Calculated properties

| crystal | space group | functional | remark | result |
|---|---|---|---|---|
| ordered CuI₀.₂₅Br₀.₇₅ | P-43m | PET-MAD-S 1.6 (machine-learned potential) | - | unit cell volume (8 atoms) 189.7 Å³ |
| KCe2Te6 | Amm2 | r2SCAN+rVV10 | - | unit cell volume 627.7 Å³; number of formula units Z 2 |
| double perovskite Br₆Cs₂NaSc | - | LDA | - | unit-cell volume (Z = 4) 1229 Å³ |
| orthorhombic yttrium molybdate | Pbcn | PBEsol | - | unit cell volume 1418 Å³; number of atoms in the cell 68 |
| MnFe₃N (manganese iron nitride) | P4/mmm | MACE-MPA-0 (machine-learned potential) | - | cell volume V 52.81 Å³; number of atoms in the cell 5; volume per atom 10.56 Å³ |
| La₆NOSi₂ | Fm-3m | r²SCAN | - | conventional cell volume (Z = 4) 990.8 Å³ |
| Ta4C3 | R3m | MACE-MPA-0 (machine-learned potential) | - | cell volume (hexagonal axes, 21 atoms) 257.7 Å³ |
| Cu₂ZnHfS₄ (copper zinc hafnium sulfide) | I-42m | PET-MAD-S 1.6+D3(BJ) (machine-learned potential) | - | unit cell volume 309.3 Å³; number of formula units Z 2; volume per atom 19.33 Å³ |
| Cu2MnSn | Ama2 | PBEsol | not the ground state | unit-cell volume 223.4 Å³; number of atoms in the cell 16 |
| TiMoSi₄ (titanium molybdenum silicide) | P2/c | MACE-MPA-0 (machine-learned potential) | - | unit-cell volume 166.2 Å³; number of atoms in the cell 12 |
| Ta-W-Sn-Bi compound Ta₃W₁₃SnBi | I4mm | r²SCAN | - | volume of the unit cell (Z = 2) 635.4 Å³ |
| C54 titanium digermanide | - | PBEsol | - | cell volume 371.8 Å³; number of atoms in the cell 24 |